Computed values

SrAgBi2O6 in Cmmm by DFT-r2SCAN → density 7.51 g/cm³, cohesive energy 3.95 eV/atom, states at Fermi level 0.27 per eV per atom
tetragonal Co₃NiSi₈ in No. 139 by DFT-r2SCAN → density of states within about 0.4 eV of the Fermi level 0.246 states/eV per atom
rhombohedral Ta₃Co₈Al in No. 160 by DFT-PBEsol → calculated band gap 0.00 eV
BiSb3SeTe5 in Cm, neutral Te vacancy (site 2 of 5), 30-atom cell by HSEsol (remark: doubtful) → calculated gap between filled and empty levels 0.296 eV